Simulation summary

compound & symmetry & theory & result \\
\hline
Sc$_{2}$GeS$_{4}$ & Fd$\bar{3}$m, cubic & SevenNet-0 (machine-learned potential) & unit cell volume 1270 Å³; number of formula units Z 8 \\
1T-TaS$_{2}$ & P$\bar{3}$m1, trigonal & vdW-DF3-opt2 & unit cell volume (3 atoms) 56.91 Å³; volume per atom 18.97 Å³ \\
SnCuPd$_{2}$ & I4/mmm, tetragonal & TM & unit cell volume 120.7 Å³; number of formula units Z 2 \\
PdCo$_{7}$ & Fm$\bar{3}$m, cubic & r2SCAN & unit cell volume 366.7 Å³; number of formula units Z 4 \\
ScSr$_{2}$ & I4/mmm, tetragonal & LDA & unit cell volume 215.6 Å³; number of formula units Z 2 \\
In7PAs3Sb3 & Imm2 & PBE & unit cell volume 895.8 Å³; number of formula units Z 2; volume per atom 31.99 Å³ \\
Ga$_{2}$PtV & P4/mmm, tetragonal & LDA & unit cell volume 55.30 Å³; number of formula units Z 1 \\
Ge$_{2}$Sb$_{2}$Te$_{3}$S$_{2}$ & Cm, monoclinic & MACE-MPA-0 (machine-learned potential) & unit cell volume (Z = 2) 536.0 Å³; volume per atom 29.78 Å³ \\
Sr$_{2}$CN$_{2}$F$_{2}$ & P$\bar{3}$m1, trigonal & B1WC & unit cell volume 115.4 Å³; number of atoms in the cell 7 \\
C10H22PPt & P-1 & r²SCAN+rVV10 & unit cell volume 574.6 Å³; number of atoms in the cell 68 \\
VNbN$_{2}$ & Ama2, orthorhombic & PBEsol & unit cell volume 302.1 Å³; number of atoms in the cell 32 \\
L12 Al$_{3}$Hf & - & MACE-MPA-0 (machine-learned potential) & unit cell volume (Z = 1) 67.56 Å³ \\